DFT results

We ran r²SCAN on InMg$_{2}$Zn in P4/mmm and found that its resistivity–mean free path product along the worst axis is 8.78 ×10⁻¹⁶ Ω m². We ran r²SCAN on HfNiP in P63/mmc and found that its resistivity–mean free path product along the worst axis is 14.3 ×10⁻¹⁶ Ω m².